Simulation summary

r2SCAN+rVV10 shifted to the HSE06 gap predicts that C10H16Cl3N5Os (C2/c) has an energy at which direct absorption first reaches 1 per micrometre of 3.29 eV, a calculated optical absorption onset relative to E_g of 0.03 eV, an energy at which direct absorption first reaches 10 per micrometre of 4.18 eV, a direct absorption coefficient at 589 nm of 0.00 per μm and a maximum theoretical PV efficiency for a 0.5-micrometer-thick absorber (direct absorption only) of 1.2 %.
r2SCAN shifted to the HSE06 gap with spin–orbit coupling predicts that Tl3Bi(AsO4)2 (P-3m1) has an energy at which direct absorption first reaches 1 per micrometre of 3.71 eV, a calculated optical absorption onset relative to E_g of 0.44 eV, an energy at which direct absorption first reaches 10 per micrometre of 3.84 eV, a direct absorption coefficient at 589 nm of 0.00 per μm and a maximum theoretical PV efficiency for a 0.5-micrometer-thick absorber (direct absorption only) of 0.4 %.
r2SCAN shifted to the HSE06 gap gives CsIn(SO4)2 (P-3) an energy at which direct absorption first reaches 1 per micrometre of 6.80 eV, a calculated optical absorption onset relative to E_g of 0.54 eV, an energy at which direct absorption first reaches 10 per micrometre of 7.25 eV, a direct absorption coefficient at 589 nm of 0.00 per μm and a maximum theoretical PV efficiency for a 0.5-micrometer-thick absorber (direct absorption only) of 0.0 %.
r2SCAN+rVV10 shifted to the HSE06 gap predicts that Cs3Zn(NO3)I4 (Pnma) has an energy at which direct absorption first reaches 1 per micrometre of 4.57 eV, a calculated optical absorption onset relative to E_g of 0.10 eV, an energy at which direct absorption first reaches 10 per micrometre of 5.24 eV, a direct absorption coefficient at 589 nm of 0.00 per μm and a maximum theoretical PV efficiency for a 0.5-micrometer-thick absorber (direct absorption only) of 0.0 %.
r2SCAN+U shifted to the HSE06 gap gives layered Li2MnO3 (C2/m) an energy at which direct absorption first reaches 1 per micrometre of 4.23 eV, a calculated optical absorption onset relative to E_g of 0.03 eV, an energy at which direct absorption first reaches 10 per micrometre of 4.26 eV, a direct absorption coefficient at 589 nm of 0.00 per μm and a maximum theoretical PV efficiency for a 0.5-micrometer-thick absorber (direct absorption only) of 0.0 %.
r2SCAN+U shifted to the HSE06 gap predicts that Li5NiOF5 (P4/mmm) has an energy at which direct absorption first reaches 1 per micrometre of 5.00 eV, a calculated optical absorption onset relative to E_g of 0.39 eV, an energy at which direct absorption first reaches 10 per micrometre of 5.28 eV, a direct absorption coefficient at 589 nm of 0.00 per μm and a maximum theoretical PV efficiency for a 0.5-micrometer-thick absorber (direct absorption only) of 0.0 %.
r2SCAN shifted to the HSE06 gap predicts that Na3YIn2O6 (C2/m) has an energy at which direct absorption first reaches 1 per micrometre of 4.32 eV, a calculated optical absorption onset relative to E_g of 0.27 eV, an energy at which direct absorption first reaches 10 per micrometre of 4.84 eV, a direct absorption coefficient at 589 nm of 0.00 per μm and a maximum theoretical PV efficiency for a 0.5-micrometer-thick absorber (direct absorption only) of 0.0 %.
r2SCAN+rVV10 shifted to the HSE06 gap gives CsHg2Br5 (P21/m) an energy at which direct absorption first reaches 1 per micrometre of 3.09 eV, a calculated optical absorption onset relative to E_g of 0.15 eV, an energy at which direct absorption first reaches 10 per micrometre of 3.72 eV, a direct absorption coefficient at 589 nm of 0.00 per μm and a maximum theoretical PV efficiency for a 0.5-micrometer-thick absorber (direct absorption only) of 3.4 %.
r2SCAN shifted to the HSE06 gap predicts that K2Zr(PO4)2 (P-3) has an energy at which direct absorption first reaches 1 per micrometre of 6.62 eV, a calculated optical absorption onset relative to E_g of 0.04 eV, an energy at which direct absorption first reaches 10 per micrometre of 6.65 eV, a direct absorption coefficient at 589 nm of 0.00 per μm and a maximum theoretical PV efficiency for a 0.5-micrometer-thick absorber (direct absorption only) of 0.0 %.
r2SCAN shifted to the HSE06 gap gives RbSb2(C2O4)F5 (P212121) an energy at which direct absorption first reaches 1 per micrometre of 4.96 eV, a calculated optical absorption onset relative to E_g of 0.35 eV, an energy at which direct absorption first reaches 10 per micrometre of 5.95 eV, a direct absorption coefficient at 589 nm of 0.00 per μm and a maximum theoretical PV efficiency for a 0.5-micrometer-thick absorber (direct absorption only) of 0.0 %.
r2SCAN+U shifted to the HSE06 gap predicts that FrMnMo2O8 (C2/m) has an energy at which direct absorption first reaches 1 per micrometre of 4.25 eV, a calculated optical absorption onset relative to E_g of 1.08 eV, an energy at which direct absorption first reaches 10 per micrometre of 4.46 eV, a direct absorption coefficient at 589 nm of 0.00 per μm and a maximum theoretical PV efficiency for a 0.5-micrometer-thick absorber (direct absorption only) of 0.1 %.
r2SCAN+rVV10 shifted to the HSE06 gap predicts that C14H14O3S (P-1) has an energy at which direct absorption first reaches 1 per micrometre of 3.51 eV, a calculated optical absorption onset relative to E_g of 0.00 eV, an energy at which direct absorption first reaches 10 per micrometre of 3.52 eV, a direct absorption coefficient at 589 nm of 0.00 per μm and a maximum theoretical PV efficiency for a 0.5-micrometer-thick absorber (direct absorption only) of 1.2 %.
r2SCAN shifted to the HSE06 gap gives TlHgGaF6 (P312) an energy at which direct absorption first reaches 1 per micrometre of 4.16 eV, a calculated optical absorption onset relative to E_g of 0.27 eV, an energy at which direct absorption first reaches 10 per micrometre of 4.67 eV, a direct absorption coefficient at 589 nm of 0.00 per μm and a maximum theoretical PV efficiency for a 0.5-micrometer-thick absorber (direct absorption only) of 0.0 %.
r2SCAN shifted to the HSE06 gap with spin–orbit coupling gives NaBiP4O12 (P21/c) an energy at which direct absorption first reaches 1 per micrometre of 5.40 eV, a calculated optical absorption onset relative to E_g of 0.03 eV, an energy at which direct absorption first reaches 10 per micrometre of 5.43 eV, a direct absorption coefficient at 589 nm of 0.00 per μm and a maximum theoretical PV efficiency for a 0.5-micrometer-thick absorber (direct absorption only) of 0.0 %.
r2SCAN shifted to the HSE06 gap predicts that Lu3NbO7 (P-1) has an energy at which direct absorption first reaches 1 per micrometre of 4.62 eV, a calculated optical absorption onset relative to E_g of 0.30 eV, an energy at which direct absorption first reaches 10 per micrometre of 5.11 eV, a direct absorption coefficient at 589 nm of 0.00 per μm and a maximum theoretical PV efficiency for a 0.5-micrometer-thick absorber (direct absorption only) of 0.0 %.
r2SCAN+rVV10 shifted to the HSE06 gap gives AmO2(IO3)2 (P21/c) an energy at which direct absorption first reaches 1 per micrometre of 3.06 eV, a calculated optical absorption onset relative to E_g of 0.10 eV, an energy at which direct absorption first reaches 10 per micrometre of 3.54 eV, a direct absorption coefficient at 589 nm of 0.00 per μm and a maximum theoretical PV efficiency for a 0.5-micrometer-thick absorber (direct absorption only) of 4.0 %.